{"compound": "GaGeSe", "space_group": "P-3m1", "method": "r2SCAN+D4", "density [g/cm³]": 5.07, "energy above competing phases [meV/atom]": 15}
{"compound": "α-quartz GeO2", "system": "Si_Ge–P_Ge", "method": "hybrid DFT (HSE06)", "remark": "P_Ge–Si_Ge(-1) has rearranged away from the named sites; the host may rearrange around P_Ge–Si_Ge(-1); the host may rearrange around P_Ge(-1)", "binding energy (positive if they attract) (P_Ge(-1) + Si_Ge(0) → P_Ge–Si_Ge(-1)) [eV]": 0.02}
{"compound": "monoclinic Sc2Ti2N3", "space_group": "C2/m, monoclinic", "method": "r2SCAN+DMFT at 600 K with no U on the anions", "weight of the conductivity under 0.5 eV by DMFT, as a share of the bands' [%]": 98, "daylight transmittance of a 10 nm film by DMFT [%]": 33.7, "solar absorptance of a metal's flat surface by DMFT [%]": 50, "absorption coefficient at 633 nm by DMFT [per μm]": 50.2, "reflectance at 633 nm by DMFT [%]": 46, "paramagnet's gap in DMFT's optics [eV]": 0.0}
{"compound": "rhombohedral V2Zn2C", "space_group": "R-3m, rhombohedral", "method": "hybrid DFT (HSE06)", "computed band gap [eV]": 0.00}
{"compound": "fluorapatite (Ca5(PO4)3F)", "system": "electrons as charge carriers", "method": "HSE06 with spin–orbit coupling", "Seebeck coefficient at 600 K (doping 1e+18 per cm³) [μV/K]": -496, "Seebeck coefficient at 600 K (doping 1e+19 per cm³) [μV/K]": -301, "Seebeck coefficient at 600 K (doping 1e+20 per cm³) [μV/K]": -126}
{"compound": "orthorhombic Ag4Al", "space_group": "Immm, orthorhombic", "system": "external pressure of 5 GPa", "method": "DFT (r2SCAN)", "longest distance from Al to its first shell of neighbours [Å]": 2.878, "change in volume [%]": -4.079}
{"compound": "hexagonal Hf3Nb2Ge3", "space_group": "P63/mcm, hexagonal", "method": "the RPA on formation and cohesion (on r2SCAN's orbitals)", "formation energy by the RPA [eV per atom]": -0.69, "cohesive energy by the RPA [eV per atom]": 6.26}
{"compound": "Zn2P3Cl", "space_group": "C2/c", "method": "DFT (r2SCAN)", "hole mass (at 3° from c) [m_e]": 0.40, "hole mass (along b) [m_e]": 0.75, "hole mass (at 3° from the normal to the bc plane) [m_e]": 0.87}
{"compound": "triclinic C20H20F6O4PS12", "space_group": "P-1, triclinic", "method": "r2SCAN+rVV10", "electrons per atom (filled shells, O 2p)": 4.2, "band centre from the Fermi level (filled shells, O 2p) [eV]": -5.29, "electrons per atom (filled shells, S 3p)": 3.8, "band centre from the Fermi level (filled shells, S 3p) [eV]": -4.59, "electrons per atom (filled shells, F 2p)": 5.4, "band centre from the Fermi level (filled shells, F 2p) [eV]": -6.20}
{"compound": "Hf4CN3", "space_group": "Pm-3m", "method": "DFT (r2SCAN)", "vibrational free energy (50 K) [meV/atom]": 61, "vibrational free energy (100 K) [meV/atom]": 59, "vibrational free energy (200 K) [meV/atom]": 48, "vibrational free energy (298 K) [meV/atom]": 30, "vibrational free energy (600 K) [meV/atom]": -65, "vibrational free energy (1000 K) [meV/atom]": -246}
{"compound": "rhombohedral Mg2PH", "space_group": "R-3m, rhombohedral", "method": "DFT (r2SCAN)", "energy above hull [meV/atom]": 66, "cohesive energy [eV/atom]": 2.83, "density [g/cm³]": 1.64}
{"compound": "monoclinic Ag2CdSnSe3S", "space_group": "Cm, monoclinic", "system": "Va_Cd, Δμ at the growth limit of lowest defect ΔHf", "method": "r2SCAN+rVV10 with HSE06 band edges", "formation energy with Fermi level at valence band top (charge 0) [eV]": 1.57, "formation energy with Fermi level at valence band top (charge -2) [eV]": 2.25}
{"compound": "monoclinic Ba2Cu2STeSe", "space_group": "Cm, monoclinic", "system": "+1% (001) biaxial strain", "method": "PET-MAD-S 1.6 (machine-learned potential)", "lowest optical phonon at the zone centre (negative if imaginary) [cm⁻¹]": 47.20}
{"compound": "tetragonal La2YRh2", "space_group": "P4/mbm, tetragonal", "method": "DFT (r2SCAN)", "reflectance (450 nm) [%]": 57, "reflectance (550 nm) [%]": 57, "reflectance (633 nm) [%]": 57, "reflectance (650 nm) [%]": 57}
{"compound": "Ba3Ga2O6", "space_group": "I4/mmm", "method": "DFT (r2SCAN)", "remark": "without LO-TO splitting", "highest zone-center phonon frequency [cm-1]": 599}
{"compound": "La3Pd4Sn7", "space_group": "C2/m", "system": "119Sn Mössbauer spectrum", "method": "DFT (r2SCAN)", "mean isomer shift against CaSnO3 or SnO2 [mm/s]": 2.02}
{"compound": "orthorhombic Li2MgSiTe2Se2", "space_group": "Pmn21, orthorhombic", "method": "r2SCAN+rVV10", "density [g/cm³]": 3.77, "energy above competing phases [meV/atom]": 48, "cohesive energy [eV/atom]": 3.43}
{"compound": "tetragonal NiRh2", "space_group": "P4/nmm, tetragonal", "method": "hybrid DFT (HSE06)", "computed band gap [eV]": 0.00}
{"compound": "orthorhombic Y4GaSi3", "space_group": "Pmm2, orthorhombic", "method": "DFT (r2SCAN)", "field gradient Vzz (Ga) [×10²¹ V/m²]": -4.62, "field gradient's asymmetry (Ga)": 0.73, "quadrupole coupling size (Ga) [MHz]": 19.1, "highest NQR line (Ga) [MHz]": 10.4}
{"compound": "monoclinic Sn2Te5", "space_group": "C2/m, monoclinic", "method": "HSE06 with spin–orbit coupling", "undoped Seebeck coefficient with scattering by density of states (300 K) [μV/K]": 78, "undoped Seebeck coefficient with scattering by density of states (600 K) [μV/K]": 106, "undoped Seebeck coefficient with scattering by density of states (900 K) [μV/K]": 130}
{"compound": "trigonal Ba3SrNb2O9", "space_group": "P-3m1, trigonal", "system": "uniaxially strained by +1.2% along [11-20]", "method": "MS-PBEl", "remark": "doubtful: the result may have an error that comes from the set-up or the analysis", "mean electron effective mass [m_e]": 0.89}
{"compound": "Ag(001) on CeO2(111) (fluorite structure)", "method": "r2SCAN+rVV10", "remark": "this method failed a lab check: a work of adhesion's change between two substrates", "work of separation [J/m²]": 0.94, "work of adhesion (at most twice the metal's surface energy) [J/m²]": 0.94, "contact angle [degrees]": 106}
{"compound": "monoclinic Mg2Sn2As3P", "space_group": "C2, monoclinic", "system": "Mg_Sn, Δμ at the growth limit of lowest defect ΔHf", "method": "r2SCAN+rVV10 with HSE06 band edges", "remark": "further charges may be stable", "formation energy with Fermi level at valence band top (charge 0) [eV]": 2.91, "formation energy with Fermi level at valence band top (charge -1) [eV]": 2.95, "formation energy with Fermi level at valence band top (charge -2) [eV]": 3.12}
{"compound": "simple hexagonal graphite (C)", "method": "hybrid DFT (HSE06)", "computed band gap [eV]": 0.00, "experimental value": "C (diamond, Fd-3m): band gap = 5.5 eV (298 K)"}
{"compound": "cubic SrF2", "method": "DFT (PBE)", "lattice constant a [Å]": 5.856, "experimental value": "a = 5.784 Å (fluorite type)"}
{"compound": "a-Ge0.28As0.27Te0.26S0.19", "method": "r2SCAN+rVV10", "remark": "a learned potential made the glass", "harmonic heat capacity (100 K) [J/(g K)]": 0.208, "harmonic heat capacity (150 K) [J/(g K)]": 0.252, "harmonic heat capacity (200 K) [J/(g K)]": 0.274, "harmonic heat capacity (250 K) [J/(g K)]": 0.286, "harmonic heat capacity (300 K) [J/(g K)]": 0.294, "harmonic heat capacity (400 K) [J/(g K)]": 0.301}
{"compound": "triclinic KLi4NbO5", "space_group": "P-1, triclinic", "system": "Va_K, Δμ at the growth limit of lowest defect ΔHf", "method": "r2SCAN with HSE06 band edges", "remark": "further charges may be stable", "formation energy with Fermi level at valence band top (charge 0) [eV]": 1.30, "formation energy with Fermi level at valence band top (charge -1) [eV]": 2.50}
{"compound": "monoclinic UHfTe4", "space_group": "P2/m, monoclinic", "method": "r2SCAN+rVV10", "net magnetic moment [μB/atom]": 0.00}
{"compound": "LaNbO3(TeO3)", "space_group": "P-1", "method": "HSE06 with spin-orbit coupling", "computed band gap [eV]": 4.81}
{"compound": "monoclinic Sc6P3Se2S", "space_group": "C2/m, monoclinic", "system": "neutral Va_S, sulfur-rich environment", "method": "DFT (r2SCAN)", "formation energy [eV]": 4.61}
{"compound": "ZrIrCoAl", "space_group": "F-43m", "system": "+2.4% biaxial strain in the (001) plane", "method": "BEEF-vdW", "lowest optical phonon at the zone centre (negative if imaginary) [cm⁻¹]": 147.7}
{"compound": "tetragonal LaThTaN4", "space_group": "I4mm, tetragonal", "method": "DFT (r2SCAN)", "hole mass (in the ab plane) [m_e]": 2.2, "hole mass (along c) [m_e]": 0.34}